Computed values

MnNb3Se6 in P6_322, no. 182
functional: r2SCAN meta-GGA
unit cell volume: 420.8 Å³
number of formula units Z: 2

SrCa2Fe6As6 in C2/m, no. 12
functional: r2SCAN meta-GGA
unit-cell volume (Z = 2): 572.1 Å³

Ti2TaMnCo4 in P4/mmm, no. 123
functional: r2SCAN meta-GGA
volume of the unit cell: 106.5 Å³
number of formula units Z: 1

WSe3 in Cmcm
functional: DFT (PBEsol)
unit cell volume (Z = 4): 478.5 Å³
volume per atom: 29.91 Å³

La7Ni3 in P6_3mc, no. 186
functional: DFT (PBE)
conventional cell volume (20 atoms): 575.0 Å³

T′-La2CuO4 in I4/mmm
functional: CHGNet 0.3.0 (machine-learned potential)
unit cell volume (Z = 2): 203.9 Å³

PdCu4 in I4/m, no. 87
functional: OFR2
conventional cell volume: 120.7 Å³
number of atoms in the cell: 10
volume per atom: 12.07 Å³

MnSi in Pm-3m, no. 221
functional: r2SCAN meta-GGA
volume of the unit cell: 21.16 Å³
number of formula units Z: 1

AlB6Sb7 in Fmm2, no. 42
functional: PBE+D3(BJ)
unit-cell volume: 1239 Å³
number of atoms in the cell: 56

YNiGa2 in Cmcm, no. 63
functional: r2SCAN meta-GGA
unit cell volume: 274.1 Å³
number of atoms in the cell: 16

MgLa2 in Cmcm, no. 63
functional: HSE06 hybrid DFT
unit cell volume: 412.9 Å³
number of formula units Z: 4

MgTiRuIr in Imm2, no. 44
functional: MACE-MPA-0 (machine-learned potential)
volume of the unit cell: 119.4 Å³
number of formula units Z: 2

NaAgCdGeSe4 in I-4
functional: DFT (PBEsol)
volume of the unit cell: 429.2 Å³
number of atoms in the cell: 16

Cu2MgSnSTe3 in Cm
functional: HSE06 hybrid DFT
unit cell volume (16 atoms): 440.3 Å³
volume per atom: 27.52 Å³

LiLa2AuO2S2 in P-4m2, no. 115
functional: PBEsol+D3
volume of the unit cell: 137.2 Å³
number of formula units Z: 1
volume per atom: 17.16 Å³

MnNi in P4/mmm, no. 123
functional: rVV10
unit cell volume (2 atoms): 23.46 Å³
volume per atom: 11.73 Å³

La4Ga2O in I4/mmm, no. 139
functional: SevenNet-0 (machine-learned potential)
unit cell volume: 390.0 Å³
number of formula units Z: 2
volume per atom: 27.86 Å³

IrCu3H6 in R-3m, no. 166
functional: r2SCAN meta-GGA
cell volume V (hexagonal axes, 30 atoms): 298.8 Å³

Sc2Pt4InAl in P-3m1, no. 164
functional: r2SCAN meta-GGA
cell volume V: 143.1 Å³
number of formula units Z: 1

RaSrTi2O6 in I4mm, no. 107
functional: r²SCAN+rVV10
unit cell volume (Z = 2): 254.0 Å³
volume per atom: 12.70 Å³

YScB4 in Pmmm
functional: DFT-LDA
volume of the unit cell: 63.47 Å³
number of atoms in the cell: 6

NbRu6Al5 in Immm, no. 71
functional: r2SCAN meta-GGA
conventional cell volume (Z = 2): 328.8 Å³

Zr4SiC2 in Cmcm, no. 63
functional: r²SCAN+rVV10
unit cell volume (28 atoms): 450.5 Å³

NaCaIrH6 in P4/nmm, no. 129
functional: optB88-vdW
unit-cell volume (Z = 2): 190.0 Å³